Formula & Space group & Theory & Result \\
\hline
Ca$_{2}$GaSi$_{3}$ & Fmmm, no. 69 & r2SCAN & energy above the hull (EAH) 48 meV atom⁻¹; E$_{coh}$ per atom 3.94 eV/atom; DOS(E$_{F}$) 0.43 per eV per atom; γ$_{band}$ 6.12 mJ/(mol K²); D$_{calc}$ 3.12 g cm⁻³ \\
Sr$_{6}$Zn$_{5}$Al & Cmmm, no. 65 & r2SCAN & energy above the hull (EAH) 54 meV atom⁻¹; E$_{coh}$ per atom 1.97 eV/atom; DOS(E$_{F}$) 0.67 per eV per atom; γ$_{band}$ 19.1 mJ/(mol K²); D$_{calc}$ 4.10 g cm⁻³ \\
CoZn$_{4}$ & I4/m, no. 87 & r2SCAN & energy above the hull (EAH) 40 meV atom⁻¹; E$_{coh}$ per atom 2.15 eV/atom; DOS(E$_{F}$) 0.14 per eV per atom; γ$_{band}$ 1.65 mJ/(mol K²); D$_{calc}$ 8.21 g cm⁻³ \\
ordered CrAs$_{0.25}$P$_{0.75}$ & Pmm2, no. 25 & r2SCAN & energy above the hull (EAH) 17 meV atom⁻¹; E$_{coh}$ per atom 3.88 eV/atom; DOS(E$_{F}$) 0.36 per eV per atom; γ$_{band}$ 1.68 mJ/(mol K²); D$_{calc}$ 5.19 g cm⁻³ \\
Sc$_{4}$Au$_{3}$Zn & R-3m, no. 166 & r2SCAN & energy above the hull (EAH) 2 meV atom⁻¹; E$_{coh}$ per atom 4.24 eV/atom; DOS(E$_{F}$) 0.64 per eV per atom; γ$_{band}$ 12.08 mJ/(mol K²); D$_{calc}$ 9.03 g cm⁻³; formation energy with SOC -0.782 eV/atom \\
La$_{5}$Fe$_{3}$Ga$_{2}$ & I2$_{1}$3, no. 199 & r2SCAN & energy above the hull (EAH) 236 meV atom⁻¹; E$_{coh}$ per atom 4.00 eV/atom; DOS(E$_{F}$) 0.75 per eV per atom; γ$_{band}$ 17.6 mJ/(mol K²); D$_{calc}$ 6.83 g cm⁻³ \\
LaPt$_{2}$ZnGa & I-4m2, no. 119 & r2SCAN & energy above the hull (EAH) 21 meV atom⁻¹; E$_{coh}$ per atom 4.89 eV/atom; DOS(E$_{F}$) 0.53 per eV per atom; γ$_{band}$ 6.20 mJ/(mol K²); D$_{calc}$ 11.22 g cm⁻³; formation energy with SOC -0.944 eV/atom \\
Ta$_{2}$Cr$_{3}$Ge & P6$_{3}$/mmc, no. 194 & r2SCAN & energy above the hull (EAH) 34 meV atom⁻¹; E$_{coh}$ per atom 5.20 eV/atom; DOS(E$_{F}$) 0.31 per eV per atom; γ$_{band}$ 4.38 mJ/(mol K²); D$_{calc}$ 11.76 g cm⁻³; formation energy with SOC -0.164 eV/atom \\